Task: estimate the r2SCAN+U result for Ti<sub>2</sub>NbO<sub>5</sub> [Pmn2<sub>1</sub>, orthorhombic].
Answer: net moment 0.00 μB per formula unit

Task: estimate the HSE result for Mg3Sn3O6N2 [R-3m].
Answer: magnetic moment 0.00 μB per formula unit

Task: estimate the r²SCAN result for Cu<sub>8</sub>CrO<sub>6</sub> [P6<sub>3</sub>cm, hexagonal] (remark: another spin order may be lower).
Answer: total magnetic moment per formula unit 2.01 μB

Task: estimate the GGA-PBE result for GeVO<sub>4</sub> [I4<sub>1</sub>md, tetragonal].
Answer: total spin moment 0.00 μB/formula unit

Q: What does rev-vdW-DF2 give for VHfZrNbO8 [I-4] (remark: another spin order may be lower)?
A: The net magnetic moment is 2.00 μB per formula unit.

Q: What does r²SCAN give for double perovskite Sr<sub>2</sub>CrMoO<sub>6</sub> [Fm-3m, cubic]?
A: The magnetic moment is 2.0 μB/formula unit.

Task: estimate the r²SCAN result for NaIn(CO<sub>3</sub>)<sub>2</sub> [P2<sub>1</sub>/c, monoclinic].
Answer: magnetic moment per formula unit 0.00 μB

Task: estimate the r²SCAN result for RhNbO<sub>4</sub> [Cmmm, orthorhombic].
Answer: net moment 0.00 μB/formula unit

Task: estimate the r²SCAN result for Mn<sub>2</sub>Cr<sub>4</sub>Se<sub>7</sub>S [R3m, rhombohedral].
Answer: magnetic moment per formula unit 22.00 μB

Q: What does r²SCAN give for Cs<sub>2</sub>MnF<sub>2</sub>Cl<sub>4</sub> [I4/mmm, tetragonal] (remark: other calculations of this phase find no net moment)?
A: The net moment is 3.00 μB per formula unit.

Task: estimate the r²SCAN result for Ag<sub>7</sub>Ga<sub>6</sub>Te<sub>13</sub> [C2, monoclinic].
Answer: magnetic moment 0.00 μB/formula unit

Task: estimate the LDA result for LaCu<sub>4</sub>Al<sub>2</sub> [Pnma, orthorhombic].
Answer: net magnetic moment 0.00 μB/formula unit

Task: estimate the LDA result for CoAgAl [F-43m, cubic] (remark: not the ground state).
Answer: total magnetic moment 1.38 μB/formula unit

Task: estimate the LDA result for MnCr<sub>2</sub>CuN [P4/mmm, tetragonal] (remark: doubtful; another spin order may be lower).
Answer: net magnetic moment 0.61 μB/formula unit

Q: What does HSE give for CaBe(CO<sub>3</sub>)<sub>2</sub> [P-4, tetragonal]?
A: The total spin moment is 0.00 μB per formula unit.

Q: What does r²SCAN give for YPd<sub>2</sub>B<sub>2</sub>C [I4/mmm, tetragonal]?
A: The total magnetic moment is 0.00 μB/formula unit.